Computed values

| Formula | Space group | Method | Result |
|---|---|---|---|
| Li2BaGeSe2S2 | Fmm2, orthorhombic | r²SCAN+SOC | cell volume per atom 24.2 Å3/atom |
| TaIr2 | C2/m, monoclinic | r2SCAN | Ta 5d orbital occupancy per atom 3.9; centroid of the occupied Ta 5d PDOS (EF = 0) -3.71 eV; Ir 5d orbital occupancy per atom 7.9; centroid of the occupied Ir 5d PDOS (EF = 0) -3.64 eV |